Within PET-OMAD-S (machine-learned potential), trigonal NbZr2N3 (space group P-3m1) is found to have a unit cell volume of 68.02 Å³ and a number of formula units Z of 1.
Within DFT (r2SCAN), AgCdGaSe3 (space group Cc) is found to have a unit cell volume of 629.7 Å³ and a number of atoms in the cell of 24.
Within PET-MAD-S 1.6 (machine-learned potential), cubic tungsten trisulphide (space group Pm-3m) is found to have a conventional cell volume of 101.3 Å³, a number of formula units Z of 1 and a volume per atom of 25.33 Å³.
Within r2SCAN+U, trigonal NiTiTeO6 (space group P-31c) is found to have a unit cell volume of 197.1 Å³, a number of formula units Z of 2 and a volume per atom of 10.95 Å³.
Within DFT-PBEsol, CdHg4Se3Te2 (space group Imm2) is found to have a unit cell volume of 619.0 Å³, a number of atoms in the cell of 20 and a volume per atom of 30.95 Å³.
rhombohedral Rb3Au3Bi2 (space group R-3m) was studied in r2SCAN+rVV10, where its unit cell volume (hexagonal axes) equals 793.0 Å³ and its number of formula units Z equals 3.
Within DFT-PBE, tetragonal ThNi (space group I41/amd) is found to have a cell volume V (Z = 8) of 345.6 Å³.
Within DFT (r2SCAN), tetragonal LaLu5RhAg3 (space group P4mm) is found to have a unit cell volume of 236.5 Å³ and a number of formula units Z of 1.
hexagonal diamond elemental silicon was studied in modified Tersoff (force field), where its unit cell volume (4 atoms) equals 80.01 Å³ and its volume per atom equals 20.00 Å³.
orthorhombic carborundum (space group Aem2) was studied in hybrid DFT (HSE06), where its volume of the unit cell equals 426.4 Å³ and its number of formula units Z equals 20.
Within DFT-PBE, monoclinic Ho2CoSi2 (space group C2/m) is found to have a unit cell volume of 370.8 Å³ and a number of atoms in the cell of 20.
hexagonal TiNiPd2 (space group P63/mmc) was studied in DFT (r2SCAN), where its cell volume V (24 atoms) equals 329.8 Å³.
La2C2F (space group C2/c) was studied in DFT (r2SCAN), where its unit cell volume (20 atoms) equals 385.0 Å³.
TlAuS2 (space group Cmcm) was studied in DFT (r2SCAN), where its unit cell volume (Z = 4) equals 462.9 Å³.
monoclinic Nb2TiMo (space group C2/m) was studied in SG4, where its unit cell volume equals 132.1 Å³ and its number of atoms in the cell equals 8.
Within DFT (r2SCAN), orthorhombic HfTi2B4 (space group Immm) is found to have a cell volume V (Z = 2) of 144.5 Å³.
Within DFT-PBEsol, tetragonal Ti2Rh (space group I4/mmm) is found to have a unit cell volume (6 atoms) of 89.09 Å³ and a volume per atom of 14.85 Å³.
orthorhombic FePb2 (space group Fmmm) was studied in PET-OMat-S (machine-learned potential), where its conventional cell volume equals 543.8 Å³ and its number of formula units Z equals 8.
SnCdO2 (space group P4/nmm) was studied in DFT (LDA), where its cell volume V (8 atoms) equals 124.0 Å³.
Within DFT-PBE, trigonal LiCrTe2 (space group P-3m1) is found to have a unit-cell volume of 93.32 Å³ and a number of formula units Z of 1.
orthorhombic Co5Cu2 (space group Immm) was studied in SevenNet-0 (machine-learned potential), where its cell volume V equals 155.0 Å³ and its number of formula units Z equals 2.
Within DFT-PBEsol, La3Ni2Cu2Zn4 (space group Immm) is found to have a unit cell volume (22 atoms) of 400.8 Å³ and a volume per atom of 18.22 Å³.
Within PET-MAD-S 1.6 (machine-learned potential), orthorhombic NbPtGe (space group Pnma) is found to have a conventional cell volume of 192.4 Å³ and a number of atoms in the cell of 12.
rhombohedral SrAuNiZn (space group R3m) was studied in BEEF-vdW, where its volume of the conventional unit cell (hexagonal axes) equals 273.7 Å³ and its number of atoms in the cell equals 12.
Within DFT (r2SCAN), InGaSe3 (space group P61) is found to have a unit cell volume of 819.9 Å³ and a number of formula units Z of 6.
Pb2Sn4S3Se3 (space group P2/m) was studied in r2SCAN+rVV10, where its volume of the conventional unit cell equals 314.0 Å³, its number of atoms in the cell equals 12 and its volume per atom equals 26.17 Å³.
Within r2SCAN+rVV10, rhombohedral dilead trioxide (space group R-3) is found to have a unit-cell volume (hexagonal axes) of 503.6 Å³ and a number of formula units Z of 6.
hexagonal Ba2AgAuAs2 (space group P-6m2) was studied in DFT (r2SCAN), where its cell volume equals 166.1 Å³ and its number of atoms in the cell equals 6.
tetragonal Cs2PbSnCl6 (space group P4/mmm) was studied in PET-OMat-S (machine-learned potential), where its unit cell volume (10 atoms) equals 367.8 Å³ and its volume per atom equals 36.78 Å³.
Within r2SCAN+D3(BJ)-ATM, tetragonal Zr4N2O5 (space group I4cm) is found to have a unit cell volume of 1046 Å³ and a number of formula units Z of 8.
rhombohedral PbHgSeTe (space group R3m) was studied in DFT (r2SCAN), where its volume of the conventional unit cell (hexagonal axes) equals 361.7 Å³ and its number of formula units Z equals 3.
monoclinic Mg2HgZnS4 (space group Cm) was studied in PET-OMat-S (machine-learned potential), where its unit cell volume equals 371.2 Å³ and its number of formula units Z equals 2.